Task: estimate the a learned potential, quasi-harmonic to first order, at constant pressure, on a structure that the potential relaxed and DFT didn't result for Li3HgTl2 (P-3m1).
Answer: C_p at room temperature (MLIP) 145.8 J/(mol K)

Task: estimate the PET-OMat, quasi-harmonic to first order, at constant pressure (on a structure that the potential relaxed and DFT didn't) result for YbCuAs (P63/mmc).
Answer: C_p at room temperature (MLIP) 71.4 J/(mol K)

Task: estimate the a learned potential, quasi-harmonic to first order, at constant pressure, on a structure that the potential relaxed and DFT didn't result for NbNi₅Ga₄ (P6₃/mmc).
Answer: C_p at room temperature (MLIP) 242 J/(mol K)

Task: estimate the PET-OMAD, quasi-harmonic to first order, at constant pressure (on a structure that the potential relaxed and DFT didn't) result for ordered Hf₀.₅Zr₀.₅ (Pnma).
Answer: C_p at room temperature (MLIP) 24.5 J/(mol K)

Q: What does a learned potential, quasi-harmonic to first order, at constant pressure, on a structure that the potential relaxed and DFT didn't give for VBO₄ (I4₁/amd)?
A: The C_p at room temperature (MLIP) is 88.2 J/(mol K).

Q: What does PET-OMAD, quasi-harmonic to first order, at constant pressure (on a structure that the potential relaxed and DFT didn't) give for HfTi₄Ta (P6/mmm)?
A: The C_p at room temperature (MLIP) is 143.4 J/(mol K).

Task: estimate the a learned potential, quasi-harmonic to first order, at constant pressure, on a structure that the potential relaxed and DFT didn't result for Yb2Tl (Pnma).
Answer: C_p at room temperature (MLIP) 77.4 J/(mol K)

Task: estimate the PET-MAD, quasi-harmonic to first order, at constant pressure (on a structure that the potential relaxed and DFT didn't) result for ScAl(BO₃)₂ (R-3).
Answer: C_p at room temperature (MLIP) 151 J/(mol K)